Computed values

According to HSE06, hydrogen in an interstitial position in diamond-cubic Ge (space group Fd-3m) has a net spin moment at charge +1 of 0 μ_B and a net spin moment at charge -1 of 0 μ_B.

At the HSE06 level, an oxygen vacancy next to a calcium dopant on a gallium site in monoclinic Ga2O3 shows a net spin moment at charge +3 of 2 μ_B, a net spin moment at charge +2 of 1 μ_B, a net spin moment at charge +1 of 0 μ_B and a net spin moment at charge -1 of 0 μ_B.

At the HSE06 level, a native nitrogen interstitial next to a sulfur dopant on a nitrogen site in hexagonal GaN shows a net spin moment at charge +1 of 1 μ_B and a net spin moment at charge 0 of 0 μ_B.

According to HSE06, a tungsten dopant on an indium site next to a magnesium dopant on a zinc site in InGaZnO4 (space group P2/m) (an ordered alloy) (remark: Mg_Zn–W_In(+3) may not be converged) has a net spin moment at charge +3 of 0 μ_B.

At the HSE06 level, a titanium dopant on a zirconium site next to a silicon dopant on a zirconium site in monoclinic ZrO2 shows a net spin moment at charge +1 of 1 μ_B, a net spin moment at charge 0 of 0 μ_B and a net spin moment at charge -1 of 1 μ_B.

At the HSE06 level, a fluorine dopant on an oxygen site in bixbyite In2O3 shows a net spin moment at charge +1 of 0 μ_B.

At the HSE06 level, C on Si's site next to S on Si's site in diamond cubic Si (space group Fd-3m) shows a net spin moment at charge +1 of 1 μ_B and a net spin moment at charge 0 of 0 μ_B.

At the HSE06 level, N on O's site in rutile SnO2 (space group P42/mnm) (remark: N_O(+4) may not be converged; the host may rearrange around N_O(+4)) shows a net spin moment at charge +4 of 1 μ_B.

According to HSE06, a magnesium dopant on a hafnium site next to a barium dopant on a hafnium site in monoclinic HfO2 (space group P2_1/c) (remark: the host may rearrange around Ba_Hf–Mg_Hf(-2)) has a net spin moment at charge -2 of 0 μ_B.

At the HSE06 level, a fluorine dopant on an oxygen site next to a fluorine dopant on an oxygen site in rhombohedral perovskite LaAlO3 shows a net spin moment at charge +2 of 0 μ_B.

According to HSE06, F on O's site next to a vacancy of O in cubic Y2O3 (space group Ia-3) (remark: F_O–v_O(-1) has rearranged away from the named sites) has a net spin moment at charge -1 of 0 μ_B.

At the HSE06 level, hydrogen in an interstitial position next to antisite oxygen on the nitrogen sublattice in Si2N2O (space group Cmc2_1) (remark: O_N–H_i(+2) is lower with its parts further apart) shows a net spin moment at charge +2 of 0 μ_B.

At the HSE06 level, a strontium dopant on a hafnium site next to a gallium dopant on a hafnium site in ordered Hf0.5Zr0.5O2 (space group Pc) (an ordered alloy) shows a net spin moment at charge -3 of 0 μ_B.

At the HSE06 level, a native fluorine interstitial next to a lanthanum dopant on a calcium site in CaF2 (space group Fm-3m) (remark: the host may rearrange around La_Ca–F_i(-2); another spin is within 0.1 eV) shows a net spin moment at charge -2 of 0 μ_B.

According to HSE06, a native carbon interstitial next to a substitutional phosphorus dopant in diamond (C) (remark: P_C–C_i(+1) is lower with its parts further apart; another spin is within 0.1 eV) has a net spin moment at charge +1 of 0 μ_B.

According to HSE06, B on Si's site next to N on C's site in 4H-SiC (space group P63mc) has a net spin moment at charge 0 of 0 μ_B.

According to HSE06, Si vacancy in alpha-quartz SiO2 (space group P3221) (remark: v_Si(-3) may not be converged) has a net spin moment at charge -3 of 1 μ_B.

According to HSE06, a molybdenum vacancy next to a tantalum dopant on a molybdenum site in 2H-MoS2 (space group P6_3/mmc) (remark: another spin is within 0.1 eV) has a net spin moment at charge 0 of 1 μ_B, a net spin moment at charge -1 of 0 μ_B and a net spin moment at charge -2 of 1 μ_B.

According to HSE06, Cl on Se's site next to interstitial H in zinc-blende ZnSe (space group F-43m) has a net spin moment at charge 0 of 0 μ_B.

According to HSE06, Ca on Al's site next to Mg on Al's site in wurtzite AlN (space group P63mc) (remark: another spin is within 0.1 eV) has a net spin moment at charge +1 of 1 μ_B and a net spin moment at charge 0 of 2 μ_B.

According to HSE06, Sr on La's site next to a vacancy of La in hexagonal La2O3 (space group P-3m1) (remark: Sr_La–v_La(+1) can rearrange into a lower defect; the host may rearrange around Sr_La–v_La(+1); a lower state of Sr_La–v_La(+1) may be missing) has a net spin moment at charge +1 of 1 μ_B.

According to HSE06, Cl on O's site next to Mg on Cu's site in Cu2O (space group Pn-3m) (remark: Cl_O–Mg_Cu can rearrange into a lower defect) has a net spin moment at charge +2 of 0 μ_B, a net spin moment at charge +1 of 1 μ_B and a net spin moment at charge -1 of 1 μ_B.